Computed values

formula	symmetry	system	theory	result
AgPbSm	P6₃mc, no. 186	negative charge carriers (e⁻)	HSE06 hybrid DFT	Seebeck coefficient at 600 K and a carrier concentration of 1e+18 cm⁻³ -24 μV K⁻¹; Seebeck coefficient at 600 K and a carrier concentration of 1e+19 cm⁻³ -24 μV K⁻¹; Seebeck coefficient at 600 K and a carrier concentration of 1e+20 cm⁻³ -25 μV K⁻¹; Seebeck coefficient at 600 K and a carrier concentration of 1e+21 cm⁻³ -28 μV K⁻¹
Au₃F₉Pd	Cc, no. 9	-	r2SCAN meta-GGA	average Pd Bader charge 1.76 e; average Au Bader charge 1.09 e; average F Bader charge -0.56 e
BrH₂O₆RbSe₂Zn	P2/c, no. 13	holes	HSE06+SOC	Seebeck coefficient at 600 K and a carrier concentration of 1e+18 cm⁻³ 725 μV K⁻¹; Seebeck coefficient at 600 K and a carrier concentration of 1e+19 cm⁻³ 527 μV K⁻¹; Seebeck coefficient at 600 K and a carrier concentration of 1e+20 cm⁻³ 328 μV K⁻¹; Seebeck coefficient at 600 K and a carrier concentration of 1e+21 cm⁻³ 127 μV K⁻¹
IMoS	F4̄3m, no. 216	-	r2SCAN shifted to the HSE06 gap	refractive index n (λ → ∞) 3.02; clamped-ion dielectric permittivity ε(∞) 9.10; index of refraction n for 589 nm light 3.54; direct-transition absorption onset at α = 1 × 10⁴ cm⁻¹ 2.12 eV; theoretical E_onset − E_g 0.41 eV; direct-transition absorption onset at α = 10 × 10⁴ cm⁻¹ 2.45 eV
Nb₂Ru₃Sc	P4/mmm, no. 123	-	GGA-PBEsol	density 9.470 g cm⁻³; mean nearest-neighbor separation 2.705 Å; lattice constant a 3.145 Å; unit-cell parameter c 9.464 Å; ⟨d⟩ from the Sc site to its 14 NNs 2.932 Å
FeO₆RuSr	P312, no. 149	-	r2SCAN+U shifted to the HSE06 gap	theoretical E_onset − E_g 0.42 eV; direct-transition absorption onset at α = 10 × 10⁴ cm⁻¹ 2.45 eV; coefficient of direct absorption for 589 nm light 1.0 per μm; ideal solar conversion efficiency of a 0.5 micron thick PV cell without phonon-assisted absorption 20.4 %
C₁₄H₄S₁₂	P1̄, no. 2	-	r2SCAN+rVV10	conduction-band effective mass at 17° to the b direction 1.5 m_e; effective mass of electrons at an angle of 28° to the crystallographic a axis 4.1 m_e; electron m* at 14° relative to the a–b plane normal 17 m_e
CrNi6Au	P4/mmm	-	r2SCAN+SOC	spin-only magnetisation 0.32 T